DFT results

triclinic Na2Ni2USe4 (space group P-1); r2SCAN meta-GGA; Ni 3d partial density of states at the Fermi level per eV per Ni atom 0.58; U 6d partial density of states at the Fermi level per eV per U atom 0.13; U 5f partial density of states at the Fermi level per eV per U atom 0.81; Se 4p partial density of states at the Fermi level per eV per Se atom 0.055
tetragonal Sr2Rh3CuGa4 (space group P-4m2); vdW-DF3-opt1; electronic density of states near the Fermi level (within about 0.4 eV) 0.521 states/eV per atom
triclinic Sr2Sn(Se4)(OH)6·6H2O (space group P-1); r2SCAN+rVV10 shifted to the HSE06 gap; index of refraction at 589 nm for light polarized perpendicular to the ab-plane 1.77; real part of the refractive index at 589 nm with the electric field 30° off the a axis 1.93; principal refractive index at 589 nm (50° from b) 2.33
rhombohedral Sr9Ni7O21 (space group R-3c); r2SCAN+U; hole effective mass along c 32 m0
trigonal ordered K0.5Na0.5AgSe (space group P-3m1); PBEsol+D3(BJ) (remark: doubtful: it relaxed to a cell whose proportions differ from the given one's by over 8%); mean atomic volume 21.9 Å3/atom
IrF4 (space group Fdd2); r2SCAN meta-GGA; local magnetic moment on Ir 0.45 μB
rhombohedral LaRu3Si7 (space group R-3c); r2SCAN meta-GGA; R(450 nm) 47 %; R(550 nm) 45 %; R(633 nm) 44 %; R(650 nm) 43 %
monoclinic Ta2PdSe4S2 (space group C2/m); r2SCAN+rVV10; elastic constant C44 17.7 GPa; elastic constant C55 15.6 GPa; elastic constant C66 11.3 GPa; elastic constant C15 5.1 GPa; elastic constant C25 1.4 GPa; elastic constant C35 12.9 GPa
Ba2AgAuAs2 (space group P-6m2); r2SCAN+rVV10; ⟨q_Bader⟩(Ba) 1.35 e; ⟨q_Bader⟩(Ag) -0.21 e; ⟨q_Bader⟩(Au) -0.62 e; ⟨q_Bader⟩(As) -0.94 e
monoclinic C6H10Cl6N4Sn (space group P2_1/c); r2SCAN+rVV10; occupation n_2p per N atom 3.6; VBM-referenced center of mass of the occupied N 2p partial DOS -6.35 eV; occupation n_1s per H atom 0.6; VBM-referenced center of mass of the occupied H 1s partial DOS -6.98 eV; occupation n_3p per Cl atom 5.5; VBM-referenced center of mass of the occupied Cl 3p partial DOS -1.42 eV
cubic CuBC4N4 (space group P-43m); r2SCAN meta-GGA; NLO coefficient d_powder 17.2 pm/V; maximum SHG coefficient d for parallel pump and harmonic polarizations 23.4 pm/V; refractive index 1.767; Miller's delta 1.798 pm/V
tetragonal La4FeZn3 (space group P4/mmm); r2SCAN meta-GGA; local magnetic moment on Fe 3.00 μB
La2IrAl3 (space group R-3m); r2SCAN meta-GGA; optical absorption per unit volume of a small spherical particle in water between 400 and 700 nm 16 μm²/μm³; optical absorption per unit volume of a small spherical particle in water between 700 and 1350 nm 4.0 μm²/μm³
orthorhombic La3Ni2Si3 (space group Cmcm); r2SCAN meta-GGA; ρ × λ (worst axis) 37.2 ×10⁻¹⁶ Ω m²
La2ScSbO7 (space group Imma); r2SCAN shifted to the HSE06 gap; na(589 nm) 2.03; refractive index at 589 nm for light polarized along b 2.01; refractive index n in the crystallographic c direction at λ = 589 nm 2.02
Pt2CoGa (space group I4/mmm); r2SCAN meta-GGA; relative change in magnetic moment per unit volumetric strain, (dM/M)/(dV/V) 0.53; incompressibility K 212 GPa